According to r2SCAN with HSE06 band edges, an aluminum atom occupying a titanium lattice site in Pb3ZrTi2O9 (Cm, #8) (site 2a at 0.31 0 0.82) has a zero-phonon line (ZPL) for electron capture at q = 0 of 3.02 eV, a relaxation energy for electron capture in charge state 0 of 0.87 eV, an average phonon energy for electron capture in charge state 0 of 44 meV, a S (Huang–Rhys, lower bound) for e⁻ capture at q = 0 of 20.1, a classical barrier for nonradiative electron capture in the 0 charge state of 1.32 eV and a PL band maximum ħω_max for radiative capture of a CBM electron in charge state 0 of 2.15 eV. According to PBE+D3, 211 MAX phase Nb2AlC has an average volume per atom of 14.2 Å³/atom. At the r2SCAN+rVV10 level, Cs2ZrSe3 (Cmcm, #63) shows a Zr quadrupolar coupling constant C_Q (absolute value) of 14.9 MHz and a highest Zr NQR frequency of 4.04 MHz. At the r²SCAN level, Ag2GeP2 (I-42d, #122) shows a K/μ of 2.33, a longitudinal sound velocity of 4.71 km s⁻¹, a shear wave velocity of 2.46 km s⁻¹, a mean acoustic wave velocity of 2.75 km s⁻¹, a Debye temperature of 306 K and a lower limit of lattice thermal conductivity of 0.75 W/m-K. According to r²SCAN, MoCr2MnB4 (Pmm2, #25) has a 4d orbital population per Mo atom (occupied states) of 5.2, an occupied Mo 4d band center relative to the Fermi level of -3.63 eV, a 3d orbital population per Cr atom (occupied states) of 5.1, an occupied Cr 3d band center relative to the Fermi level of -2.77 eV, a 3d orbital population per Mn atom (occupied states) of 5.7 and an occupied Mn 3d band center relative to the Fermi level of -2.79 eV. At the r2SCAN shifted to the HSE06 gap level, CaCu2O3 (Cmmm) shows a computed optical absorption onset relative to E_g of 0.57 eV, an optical absorption edge at 10 μm⁻¹ (direct transitions only) of 3.57 eV, a direct absorption coefficient at 589 nm of 0.00 per μm and a η_max of an ideal 0.5 μm thick solar cell (direct transitions only) of 0.8 %. At the r²SCAN level, CsRb3Cr2O8 (P-3m1, #164) shows a formation energy per atom of -2.10 eV per atom. According to r2SCAN with HSE06 band edges, a boron atom occupying an indium lattice site in ZrAuIn (F-43m, #216) (in the growth that favours it most) has a formation energy (charge +2, Fermi level at VBM) of 4.33 eV, a formation energy (charge +1, Fermi level at VBM) of 4.11 eV and a formation energy (charge 0, Fermi level at VBM) of 3.92 eV. At the r²SCAN level, Rb2Co2NpS4 (C2/m, #12) shows a Co–S nearest-neighbor distance of 2.34 Å, a Np–S nearest-neighbor distance of 2.76 Å and a Rb–S nearest-neighbor distance of 3.33 Å. At the r2SCAN+rVV10 level, MgIn2S4 (P-1, #2) shows a monolayer thickness t (top to bottom atomic plane) of 9.58 Å, a basal spacing of the crystal of 12.57 Å and a d_min (interlayer, atom to atom) of 3.77 Å. At the mBEEF level, MgMoF6 (P-31c, #163) shows a total magnetic moment per atom of 0.25 Bohr magnetons per atom. According to HSE, AuCuF6 (R-3, #148) (remark: doubtful) has a computed electronic band gap of 0.41 eV. Experimentally, Ba2SnS4 (α, modified β-K2SO4 type, P21/c) has a density of 4.09 g/cm³. At the r2SCAN+rVV10 level, Ba2SnS4 (P21/m, #11) shows an energy above the hull (EAH) of 8 meV/atom, a cohesive energy per atom of 4.59 eV per atom, a theoretical density of 4.22 g/cc and an E_form (SOC) of -1.698 eV per atom. According to r2SCAN with HSE06 band edges, a vacant magnesium site in Ba3MgNb2O9 (P-3m1, #164) (in the growth that favours it most) (remark: further charges may be stable) has a formation energy (charge +1, Fermi level at VBM) of 2.59 eV and a formation energy (charge -2, Fermi level at VBM) of 5.59 eV. At the r²SCAN level, BiF3 (Pnma, #62) shows a vibrational free energy at 50 K of 37 meV/atom, a vibrational free energy at 100 K of 34 meV/atom, a vibrational free energy at 200 K of 17 meV/atom, a vibrational free energy at 298 K of -10 meV/atom, a vibrational free energy at 600 K of -134 meV/atom and a vibrational free energy at 1000 K of -357 meV/atom. At the r2SCAN with HSE06 band edges level, a nitrogen atom occupying an oxygen lattice site in Ba2Ti4O9F2 (C2/m, #12) (site 4i at 0.35 0 0.44) shows a number of unpaired electrons (q = +1) of 0.00, a number of unpaired electrons (q = 0) of 1 and a number of unpaired electrons (q = -1) of 0.00. According to r2SCAN+rVV10, Sr4Se3S (R-3m) has an average on-site IFC (Sr) of 80 N/m, an average on-site IFC (Se) of 78 N/m and an average on-site IFC (S) of 73 N/m. At the r2SCAN+rVV10 with HSE06 band edges level, a fluorine-on-oxygen antisite defect in PtOF2 (Pca21, #29) shows a photoluminescence linewidth at 300 K for recombination of a valence-band hole with the defect in charge state 0 of 0.30 eV. According to HSE06 + SOC, electrons in Cs2PdAs2 (Cmcm) has a maximum S²σ/τ at 300 K of 17 ×10¹⁰ W/(m K² s), a maximum S²σ/τ at 600 K of 36 ×10¹⁰ W/(m K² s) and a maximum S²σ/τ at 900 K of 51 ×10¹⁰ W/(m K² s). At the GGA-PBEsol level, Al6PAs3Sb2 (P3m1, #156) shows an average volume per atom of 24.4 Å³/atom. At the PBEsol+DMFT level, TiMnRh2 (P4/mmm, #123) (on the lattice of ScMnRh2) shows a max. long-lived d moment (PM state) of 3.940 μ_B and a largest instantaneous d-shell moment m_inst of 4.042 μ_B. At the r²SCAN level, a (10-11) slab of hexagonal Laves phase WBe2 (outermost layer half a plane of W, subsurface WBe) shows an electron work function of 4.23 eV. At the r2SCAN+rVV10 level, the (10-11) surface of La5Sb3Br (P63/mcm) (ending in Br over La and, on the other side, ending in La over Sb) shows a mean surface energy γ of 0.99 J m-2 and a mean surface stress (f_xx + f_yy)/2 (tension positive) of 0.7 N/m. According to r2SCAN+rVV10, InAl2C (P63/mmc, #194) has an average volume per atom of 14.6 Å³/atom. According to r²SCAN, Pd8Pt2Sn (C2/m, #12) has an avg. Bader charge (Pd) of -0.07 e, an avg. Bader charge (Pt) of -0.19 e and an avg. Bader charge (Sn) of 0.95 e. When FeNi (Fm-3m) is measured, the saturation magnetisation is 1.596 T (298 K). At the r2SCAN + SOC level, FeNi (P63/mmc, #194) shows a spin-only magnetisation of 1.82 T. According to HSE, the Ba 3d5/2 level in CaFe2O4-type BaLa2O4 has a binding energy with respect to the top of the valence band of 773.57 eV. According to r2SCAN+rVV10, a-(Al2O3)0.36(Y2O3)0.24(SiO2)0.4 (remark: a learned potential made the glass) has an electronic dielectric constant ε_el of 2.98 and an ε_s of 9.91. At the r2SCAN+rVV10 level, Sb5O7F (C2/m, #12) shows a formation energy per atom of -1.47 eV per atom. According to r2SCAN with HSE06 band edges, a fluorine atom occupying a selenium lattice site in ordered BeTe0.5Se0.5 (I-42d, #122) (in the growth that favours it most) has a formation energy (charge +1, Fermi level at VBM) of 0.73 eV, a formation energy (charge 0, Fermi level at VBM) of 2.88 eV and a formation energy (charge -1, Fermi level at VBM) of 5.05 eV. According to r2SCAN+U, SrCaNiWO6 (Pc) has an electron effective mass at 17° from the normal to the ab plane of 4.6 m_e, a conduction-band effective mass along b of 6.0 m_e and an electron effective mass m_e* at 17° from a of 9.7 m_e. According to r²SCAN, RhSbO4 (I41md) has a refractive index for light polarized perpendicular to the c axis of 2.515 and a refractive index for polarisation parallel to the c-axis of 2.735.